DFT results

Compound	Space group	Theory	Result
yttrium indium gallium oxide YInGa₂O₆	R3	DFT (PBEsol)	cell volume V (hexagonal axes) 347.2 Å³; number of atoms in the cell 30
Sn₂Ge₂Te₃Se₅	P1	DFT (PBEsol)	cell volume V 367.4 Å³; number of formula units Z 1; volume per atom 30.61 Å³
yttrium manganese carbide YMn₄C₃	P4/mmm	r2SCAN meta-GGA	cell volume V 88.00 Å³; number of formula units Z 1; volume per atom 11.00 Å³
Ca2LaPO6	P21/c	r2SCAN meta-GGA	cell volume V (Z = 2) 244.7 Å³
gold gallium telluride AuGaTe₂	I4̄2d	BEEF-vdW	cell volume V 511.9 Å³; number of formula units Z 4
VBaAsO₆	P312	r2SCAN meta-GGA	cell volume V 123.9 Å³; number of formula units Z 1
C₃₀H₂₂Co₂N₄O₁₀	P1̄	r2SCAN+rVV10	cell volume V (68 atoms) 607.2 Å³
GeIn₂S₂Te₂	I4̄m2	MACE-MPA-0 (machine-learned potential)	cell volume V (14 atoms) 372.5 Å³
Nb-Mo compound Nb₅Mo₄	P3̄m1	PET-OMat-S (machine-learned potential)	cell volume V 153.6 Å³; number of formula units Z 1
Zn₃Cd₂Te₂Se₃	Cm	r2SCAN meta-GGA	cell volume V 548.9 Å³; number of formula units Z 2; volume per atom 27.45 Å³
iron molybdenum oxide Fe₃MoO₆	R3	r2SCAN+U	cell volume V (hexagonal axes, Z = 3) 318.6 Å³; volume per atom 10.62 Å³
Li4Cr2TcO7	Cm	r2SCAN+rVV10	cell volume V 242.2 Å³; number of atoms in the cell 28
Mg-In-Sn compound Mg₃In₂Sn	Cmmm	r2SCAN meta-GGA	cell volume V (12 atoms) 280.0 Å³
AcBC₂N₂	C2/c	DFT (PBEsol)	cell volume V (Z = 4) 346.6 Å³
zirconium niobium nitride ZrNbN₂	P4/mmm	PET-OMAD-S (machine-learned potential)	cell volume V 44.52 Å³; number of atoms in the cell 4; volume per atom 11.13 Å³
Sc₂SbS	R3̄m	DFT-LDA	cell volume V (hexagonal axes, Z = 3) 239.1 Å³; volume per atom 19.92 Å³